Within r²SCAN, ScBiV₂O₈ (I4̄m2) is found to have a unit cell volume of 314.1 Å³ and a number of atoms in the cell of 24.

Within optB86b-vdW, Ta₂WAu₂ (I4/mmm) is found to have a cell volume V (10 atoms) of 170.4 Å³.

indium monoantimonide (InSb) was studied in PBE, where its unit cell volume equals 291.2 Å³ and its number of formula units Z equals 4.

LiCaGaP2 (C2/m) was studied in r²SCAN, where its conventional cell volume equals 404.6 Å³ and its number of atoms in the cell equals 20.

RbNbS₃ (Amm2) was studied in PBEsol, where its volume of the conventional unit cell equals 234.6 Å³, its number of atoms in the cell equals 10 and its volume per atom equals 23.46 Å³.

Ba₂TiPbO₆ (P4/mmm) was studied in r²SCAN, where its unit cell volume (Z = 1) equals 142.5 Å³.

cubic cobaltosic oxide was studied in PBEsol (remark: not the ground state), where its volume of the conventional unit cell equals 508.5 Å³, its number of formula units Z equals 8 and its volume per atom equals 9.079 Å³.

Within LDA, CuCNS (P63mc) is found to have a volume of the conventional unit cell of 126.8 Å³ and a number of atoms in the cell of 8.

TaAu₅ (P4/mmm) was studied in WC, where its volume of the unit cell (6 atoms) equals 104.1 Å³ and its volume per atom equals 17.35 Å³.

Within r²SCAN+D3(BJ), SbInSeTe₂ (R3m) is found to have a cell volume V (hexagonal axes, 15 atoms) of 451.5 Å³.

Mn₃Ge (P6₃/mmc) was studied in r²SCAN (remark: doubtful), where its cell volume V equals 113.2 Å³ and its number of formula units Z equals 2.

K (Im-3m) was studied in RPBE, where its cell volume equals 160.7 Å³ and its number of atoms in the cell equals 2.